With r²SCAN, we obtain for Cu 2p in CuBa<sub>2</sub>Si<sub>2</sub>O<sub>7</sub> (P-42<sub>1</sub>m, #113) (reference: copper, in space group 225) (remark: Divalent Cu's line probably comes out about 2 eV too low, so even the shift's sign may be wrong) an initial-state contribution to the binding energy shift of -1.15 eV.
Calculations on O 1s in barium manganese ruthenium oxide Ba<sub>4</sub>MnRuO<sub>8</sub> (Cmmm, #65) (reference: IrO2, in space group 136) with r²SCAN yield an initial-state contribution to the binding energy shift of -1.83 eV.
With r²SCAN, we obtain for the Co 2p core level of BaCoOS (Cmcm) (reference: CoTe2, in space group 164) an initial-state contribution to the binding energy shift of 0.33 eV.
Calculations on Mn 2p in manganese thiophosphate (C2/m, #12) (reference: ferromagnetic MnP, in space group 62) with r²SCAN yield an initial-state contribution to the binding energy shift of -1.28 eV.